Computed values

r2SCAN gives rhombohedral C2Na2O6Pb [R-3] an avg. Bader charge (Na) of 0.89 e, an avg. Bader charge (Pb) of 1.52 e, an avg. Bader charge (C) of 2.34 e and an avg. Bader charge (O) of -1.33 e.

r²SCAN+rVV10 gives Na2LiFeN2 [Ibam] an avg. Bader charge (Na) of 0.62 e, an avg. Bader charge (Li) of 0.85 e, an avg. Bader charge (Fe) of 1.12 e and an avg. Bader charge (N) of -1.60 e.

r2SCAN gives orthorhombic In2NiSc [Cmcm] an avg. Bader charge (Sc) of 1.52 e, an avg. Bader charge (Ni) of -0.93 e and an avg. Bader charge (In) of -0.29 e.

r2SCAN gives trigonal PdSr6Zn [P-31c] an avg. Bader charge (Sr) of 0.87 e, an avg. Bader charge (Pd) of -2.65 e and an avg. Bader charge (Zn) of -2.59 e.

r2SCAN predicts that orthorhombic IrLa2S5 [Pbam] has an avg. Bader charge (La) of 1.90 e, an avg. Bader charge (Ir) of 0.65 e and an avg. Bader charge (S) of -0.89 e.

r²SCAN+rVV10 gives monoclinic Te6V2Zr [C2/m] an avg. Bader charge (Zr) of 1.67 e, an avg. Bader charge (V) of 1.14 e and an avg. Bader charge (Te) of -0.66 e.

r²SCAN+rVV10 predicts that La2Zr2O5Te2 [I4/mmm] has an avg. Bader charge (La) of 1.88 e, an avg. Bader charge (Zr) of 2.61 e, an avg. Bader charge (O) of -1.35 e and an avg. Bader charge (Te) of -1.11 e.